| compound | space group | theory | result |
|---|---|---|---|
| Co2GeV | Fm-3m | DFT (PBEsol) | unit cell volume (16 atoms) 185.6 Å³; volume per atom 11.60 Å³ |
| Pd2RhSbTe2 | Pnma | DFT (PBEsol) | unit cell volume 489.1 Å³; number of atoms in the cell 24; volume per atom 20.38 Å³ |
| NbPd4Pt | Cmmm | r2SCAN meta-GGA | volume of the conventional unit cell 183.5 Å³; number of formula units Z 2 |
| C4H12I2CuN20 | P4nc | r²SCAN+D3(BJ) | unit-cell volume 949.6 Å³; number of atoms in the cell 78; volume per atom 12.17 Å³ |
| PPb2ScTe6 | Fm-3m | PET-MAD-S 1.6 (machine-learned potential) | volume of the unit cell 1294 Å³; number of formula units Z 4 |
| C2HfZr | P4/mmm | DFT (PBEsol) | unit cell volume 49.90 Å³; number of formula units Z 1; volume per atom 12.48 Å³ |
| CaMnN3Ti | Pnma | r2SCAN meta-GGA | unit cell volume (24 atoms) 277.2 Å³ |
| ZnGeH6 | R-3 | DFT (PBEsol) | unit-cell volume (hexagonal axes, Z = 3) 245.8 Å³; volume per atom 10.24 Å³ |